hexagonal ordered RbZnAs0.5P0.5 (P-6m2), lithium-on-zinc substitution, 1c position, (x, y, z) = (1/3, 2/3, 0); r²SCAN+rVV10 with HSE06 band edges; transition level above valence band (0/-1): 0.05 eV; transition level below conduction band (0/-1): 1.13 eV
Cs3LiTi7O16 (P1), interstitial O; HSE06; transition level above valence band (+2/+1): 0.66 eV; transition level below conduction band (+2/+1): 3.90 eV; transition level above valence band (+1/0): 1.58 eV; transition level below conduction band (+1/0): 2.98 eV; transition level above valence band (0/-2): 2.46 eV; transition level below conduction band (0/-2): 2.10 eV
tetragonal ordered Mg0.5Hg0.25Zn0.25S (I-42m), magnesium vacancy defect; r²SCAN with HSE06 band edges (remark: further charges may be stable); transition level above valence band (+4/+2): 0.26 eV; transition level below conduction band (+4/+2): 2.53 eV; transition level above valence band (+2/0): 0.94 eV; transition level below conduction band (+2/0): 1.85 eV; transition level above valence band (-1/-2): 1.50 eV; transition level below conduction band (-1/-2): 1.29 eV
hexagonal W3Te2Se4 (P-6m2), rhenium-on-tungsten substitution, crystallographic site 1a located at 0, 0, 0; r²SCAN+rVV10 with HSE06 band edges; transition level above valence band (+1/0): 1.04 eV; transition level below conduction band (+1/0): 0.05 eV
hexagonal ScAlCO (P6_3mc), scandium vacancy defect; HSE06; transition level above valence band (-2/-3): 0.98 eV; transition level below conduction band (-2/-3): 1.20 eV
rutile tin(IV) oxide, aluminum–aluminum defect pair (Al_Sn–Al_Sn); HSE06; transition level above valence band (+1/0): 0.36 eV; transition level below conduction band (+1/0): 2.48 eV; transition level above valence band (0/-1): 0.65 eV; transition level below conduction band (0/-1): 2.19 eV; transition level above valence band (-1/-2): 1.56 eV; transition level below conduction band (-1/-2): 1.28 eV
tetragonal praseodymium oxide bromide (P4/nmm), nitrogen-on-oxygen substitution; DD-RSH-CAM (remark: 4f levels left out); transition level above valence band (+2/0): 1.96 eV; transition level below conduction band (+2/0): 4.46 eV; transition level above valence band (0/-1): 2.17 eV; transition level below conduction band (0/-1): 4.25 eV
tetragonal ordered Hg0.5Cd0.25Zn0.25S (I-42m), indium-on-cadmium substitution; DD-RSH-CAM; transition level above valence band (+1/0): 1.73 eV; transition level below conduction band (+1/0): 0.00 eV
monoclinic Cs2Ac2ZrSe6 (C2/m), cesium vacancy defect; r²SCAN+rVV10 with HSE06 band edges (remark: further charges may be stable); transition level above valence band (0/-1): 0.54 eV; transition level below conduction band (0/-1): 2.15 eV
ferroelectric orthorhombic hafnium(IV) oxide, oxygen vacancy defect, crystallographic site 4a located at 0.13, 0.43, 0.36; DD-RSH-CAM; transition level above valence band (+2/+1): 4.36 eV; transition level below conduction band (+2/+1): 2.83 eV; transition level above valence band (+1/0): 4.85 eV; transition level below conduction band (+1/0): 2.33 eV
trigonal ordered Mg0.5Zn0.5Se0.5S0.5 (P3m1), sulfur vacancy defect; DD-RSH-CAM (remark: further charges may be stable); transition level above valence band (+2/0): 2.62 eV; transition level below conduction band (+2/0): 1.04 eV
orthorhombic SrAgAsO4 (Cmcm), silver antisite on the strontium site; r²SCAN with HSE06 band edges (remark: further charges may be stable); transition level above valence band (0/-1): 1.38 eV; transition level below conduction band (0/-1): 1.74 eV
orthorhombic La2Ta3O8S2 (Pnnm), tantalum vacancy defect, at (0, 0, 0.29) on a 4e lattice site; HSE06; transition level above valence band (+1/0): 0.48 eV; transition level below conduction band (+1/0): 1.32 eV; transition level above valence band (-2/-3): 1.17 eV; transition level below conduction band (-2/-3): 0.63 eV
triclinic SrZr(PO4)2 (P-1), manganese-on-zirconium substitution; HSE06 (remark: further charges may be stable); transition level above valence band (0/-1): 1.93 eV; transition level below conduction band (0/-1): 4.17 eV; transition level above valence band (-1/-2): 3.26 eV; transition level below conduction band (-1/-2): 2.83 eV
BiCuOSe (P4/nmm), Sn on Bi's site; HSE06; transition level above valence band (0/-1): 0.00 eV; transition level below conduction band (0/-1): 1.13 eV
CaAl2SiO6 (Cc), Si vacancy; HSE06 (remark: further charges may be stable); transition level above valence band (-3/-4): 3.87 eV; transition level below conduction band (-3/-4): 2.77 eV
KBH4 (P42/nmc), H vacancy; r²SCAN with HSE06 band edges; transition level above valence band (+1/0): 3.25 eV; transition level below conduction band (+1/0): 4.15 eV; transition level above valence band (0/-1): 6.24 eV; transition level below conduction band (0/-1): 1.17 eV
orthorhombic Ba3Sr4O7 (Immm), lanthanum-on-strontium substitution, on the 4i (0, 0, 0.43) site; HSE06; transition level above valence band (+1/0): 3.86 eV; transition level below conduction band (+1/0): 0.00 eV
rhombohedral Ba2Zr7O16 (R-3), zirconium antisite on the barium site; r²SCAN with HSE06 band edges (remark: further charges may be stable); transition level above valence band (+2/+1): 4.46 eV; transition level below conduction band (+2/+1): 0.96 eV
CaGa2O4 (P21/c), interstitial H; r²SCAN with HSE06 band edges; transition level above valence band (+1/-1): 3.98 eV; transition level below conduction band (+1/-1): 0.90 eV
monoclinic Ti2Ir2BiAs (Pm), nitrogen-on-arsenic substitution, crystallographic site 1a located at 0.99, 0, 0.51; DD-RSH-CAM; transition level above valence band (-2/-3): 0.61 eV; transition level below conduction band (-2/-3): 0.40 eV
glassy Al-O-N (42.9 at.% O and 14.3 at.% N, balance Al), gold-on-aluminum substitution, averaged over sites; HSE06 (remark: this method failed its lab check in oxides; a learned potential made the glass; the carrier often lies away from the defect); transition level above valence band (+1/0): 1.07 eV; transition level below conduction band (+1/0): 3.50 eV
ordered Hf0.5Zr0.5O2 (Pc), aluminum–aluminum defect pair (Al_Zr–Al_Zr), alloy in an ordered configuration; HSE06 (remark: the host may rearrange around Al_Zr–Al_Zr(0)); transition level above valence band (0/-2): 1.65 eV; transition level below conduction band (0/-2): 3.94 eV
hafnon (hafnium(IV) silicate), interstitial zinc; DD-RSH-CAM; transition level above valence band (+2/+1): 6.56 eV; transition level below conduction band (+2/+1): 2.36 eV